r2SCAN meta-GGA predicts that Y2Ir2Zn in C2/c, no. 15 has an elastic shear modulus of 40.8 GPa, an elastic modulus (E) of 109 GPa, a Poisson's ratio ν of 0.34, a ρ_calc of 10.3 g/cm^3, a B of 115 GPa and an AU of 0.71. r2SCAN meta-GGA gives InSi23 in Pm-3n, no. 223 an elastic shear modulus of 52.3 GPa, an elastic modulus (E) of 130 GPa, a Poisson's ratio ν of 0.24, a ρ_calc of 2.37 g/cm^3, a B of 82.7 GPa and an AU of 0.04. r2SCAN meta-GGA gives Pd2In2Bi in P4/mbm, no. 127 an elastic shear modulus of 27.1 GPa, an elastic modulus (E) of 74.5 GPa, a Poisson's ratio ν of 0.38, a ρ_calc of 10.6 g/cm^3, a B of 101 GPa and an AU of 0.30. r2SCAN meta-GGA predicts that TcFeAl in I4mm, no. 107 has an elastic shear modulus of 98 GPa and an elastic modulus (E) of 247 GPa. r2SCAN meta-GGA gives Co2VIn in P4/mmm, no. 123 an elastic shear modulus of 87.8 GPa, an elastic modulus (E) of 223 GPa, a Poisson's ratio ν of 0.27, a ρ_calc of 8.66 g/cm^3, a B of 159 GPa and an AU of 0.22. r2SCAN meta-GGA gives MnAg2Au8 in C2/m, no. 12 an elastic shear modulus of 30.4 GPa, an elastic modulus (E) of 85.0 GPa, a Poisson's ratio ν of 0.40, a ρ_calc of 16.1 g/cm^3, a B of 139 GPa and an AU of 0.70. r2SCAN meta-GGA predicts that Y3IrAg2 in Cmmm, no. 65 has an elastic shear modulus of 32.4 GPa, an elastic modulus (E) of 86.5 GPa, a Poisson's ratio ν of 0.33, a ρ_calc of 8.33 g/cm^3, a B of 87.1 GPa and an AU of 0.11. GGA-PBEsol predicts that Pd6SnSb in P4/mmm, no. 123 has an elastic shear modulus of 61 GPa and an elastic modulus (E) of 165 GPa. r2SCAN+U predicts that NiPtO2 in R-3m, no. 166 has an elastic shear modulus of 84.8 GPa, an elastic modulus (E) of 223 GPa, a Poisson's ratio ν of 0.31, a ρ_calc of 11 g/cm^3, a B of 187 GPa and an AU of 1.1. r2SCAN meta-GGA gives LaIn4 in Cmmm, no. 65 an elastic shear modulus of 22 GPa and an elastic modulus (E) of 57 GPa. r2SCAN+rVV10 predicts that In3As2P in I-4m2, no. 119 has an elastic shear modulus of 30 GPa and an elastic modulus (E) of 78 GPa. r2SCAN meta-GGA gives SrPdCu2Ga in Imm2, no. 44 an elastic shear modulus of 16.6 GPa, an elastic modulus (E) of 46.4 GPa, a Poisson's ratio ν of 0.40, a ρ_calc of 6.94 g/cm^3, a B of 78.0 GPa and an AU of 0.96.